According to r2SCAN shifted to the HSE06 gap+SOC, Ba4Bi2S [I4/mmm, No. 139] has a refractive index at 589 nm (across c) of 3.24 and a refractive index at 589 nm (along c) of 3.50. According to r2SCAN+U, Na2NiPtO4 [P2/m, No. 10] has a net magnetic moment of 0.00 μB per atom. At the PBEsol+DMFT level, LaNiZnGa2 [I-4m2, No. 119] shows a largest lasting moment of a d shell in the paramagnet of 0.128 μB, a largest instantaneous moment of a d shell of 1.006 μB and a mass enhancement of the quasiparticles of 1.213. At the r2SCAN+rVV10 shifted to the HSE06 gap level, ThSnCl6 [P-31c, No. 163] shows a refractive index at long wavelengths of 1.94, an electronic permittivity of 3.78, a refractive index at 589 nm of 2.01, a birefringence at long wavelengths of 0.019, a birefringence at 589 nm of 0.025 and a Abbe number of 20. According to r2SCAN+SOC, holes in Ge4SeS3 [P-1] (remark: The undoped crystal's own electrons and holes change the coefficient by 10 μV/K or more up to 10¹⁸ per cm³ at 900 K, and the second set's often at heavier doping and lower temperature too. Those values hang on the gap, and on giving electrons and holes the same relaxation time. r2SCAN usually makes a gap too narrow. HSE06 gives these bands a gap of 1.60 eV) has a highest power factor over relaxation time (with a coefficient of at least 100 microvolt per K, 300 K) of 7.1 ×10¹⁰ W/(m K² s). According to r2SCAN, Sr2MgPt3Ge4 [P-4m2] has a quadrupole coupling size (Mg) of 0.961 MHz and a highest NQR line (Mg) of 0.288 MHz. According to r2SCAN, CaCu5-type GdFe5 [P6/mmm, No. 191] has a formation energy of 0.00 eV per atom. At the r2SCAN level, the Li-Ti pair (Li_Ga–Ti_Ga) in monoclinic Ga2O3 shows a binding energy (positive if they attract) (Li_Ga(+1) + Ti_Ga(+1) → Li_Ga–Ti_Ga(+2)) of -0.01 eV, a binding energy (positive if they attract) (Li_Ga(0) + Ti_Ga(+1) → Li_Ga–Ti_Ga(+1)) of 0.54 eV, a binding energy (positive if they attract) (Li_Ga(-1) + Ti_Ga(+1) → Li_Ga–Ti_Ga(0)) of 0.88 eV and a binding energy (positive if they attract) (Li_Ga(-2) + Ti_Ga(+1) → Li_Ga–Ti_Ga(-1)) of 1.28 eV. According to r2SCAN, SrCa2Ge6 [P6/mmm] has a mean Bader charge (Sr) of 1.36 e, a mean Bader charge (Ca) of 1.41 e and a mean Bader charge (Ge) of -0.70 e. According to PBEsol, W substituting for Nb in Nb2Ni9Cu [P4/mmm] (1 in 8) has a density of states within about 0.4 eV of the Fermi level of 0.634 states/eV per atom. At the r2SCAN level, AgFeCr4Se8 [F-43m, No. 216] shows a mean phonon frequency (Ag) of 101 cm-1, a mean phonon frequency (Fe) of 184 cm-1, a mean phonon frequency (Cr) of 213 cm-1 and a mean phonon frequency (Se) of 155 cm-1. According to r2SCAN+rVV10, amorphous In0.34Sn0.29Zn0.29Zr0.08Ox (remark: a learned potential made the glass) has a harmonic heat capacity (500 K) of 0.462 J/(g K) and a harmonic heat capacity (600 K) of 0.475 J/(g K). At the r2SCAN+U level, olivine Mn2GeO4 (T = 600 K) shows a cubic forces at classical thermal displacements percent of harmonic of 23, a four phonon percent of heat carrying phonons scattering of 18 and a tunnelling percent of conductivity of 30. At the r2SCAN level, Zr6O [P-31c, No. 163] shows a quadrupole coupling size (O) of 0.133 MHz and a highest NQR line (O) of 0.040 MHz. According to r2SCAN, amorphous Zn39Sn34Ga27 oxide (remark: a learned potential made the glass) has a static dielectric constant of 13.618. At the r2SCAN shifted to the HSE06 gap level, V2WO8 [Cm] shows an onset of direct absorption at 1 per μm of 3.27 eV, a theoretical onset above band gap of 0.60 eV, an onset of direct absorption at 10 per μm of 3.71 eV, a direct absorption at 589 nm of 0.00 per μm and an efficiency of an ideal solar cell 0.5 μm thick by direct absorption of 2.3 %. According to PBEsol, Er2NO [R-3m, No. 166] (remark: not the ground state) has a density of 11.18 g/cm³, a mean distance to the nearest neighbour of 2.375 Å, a lattice constant a of 3.372 Å, a lattice constant c of 16.50 Å and a mean distance from the Er site to its 6 nearest neighbours of 2.384 Å. According to r2SCAN, Mg6RhAg2 [P-3m1] (remark: metallic, and in good metals electrons carry most of the heat) has a bulk over shear modulus of 2.37, a longitudinal sound speed of 4.58 km/s, a transverse sound speed of 2.38 km/s, a mean sound speed of 2.66 km/s, a Debye temperature of 301 K and a minimum lattice thermal conductivity of 0.75 W/(m K). At the r2SCAN level, Nb4FeGe [P4/mcc] shows a plasma frequency of 1.83 eV, a rms Fermi velocity of 1.65 ×10⁵ m/s, a resistivity times mean free path of 26.8 ×10⁻¹⁶ Ω m², a lowest plasma frequency of 1.71 eV, a highest plasma frequency of 2.03 eV and a resistivity times mean free path along best axis of 25.2 ×10⁻¹⁶ Ω m². At the r2SCAN level, BaFeGaO4 [Cmc2_1, No. 36] shows a density of 5.04 g/cm³, an energy above competing phases of 14 meV/atom and a cohesive energy of 5.29 eV/atom. At the r2SCAN level, K2Cu(CO3)(PO4) [P-1, No. 2] shows a mean Bader charge (K) of 0.89 e, a mean Bader charge (Cu) of 1.33 e, a mean Bader charge (C) of 2.37 e, a mean Bader charge (P) of 3.84 e and a mean Bader charge (O) of -1.33 e. According to r2SCAN+rVV10, Ag2GaAlTe4 [I-4] has a distance to the next valence band of 0.12 eV. At the r2SCAN level, Sr2Cu3Si [Pmm2, No. 25] shows an interband ε2 (0.5 eV) of 37, an interband ε2 (0.75 eV) of 31, an interband ε2 (1 eV) of 37, an interband ε2 (1.25 eV) of 23, an interband ε2 (1.5 eV) of 15 and an interband ε2 (2 eV) of 11. According to PBEsol, alpha-Mg3Sb2 (remark: without LO-TO splitting) has a highest zone-center phonon frequency of 246 cm⁻¹.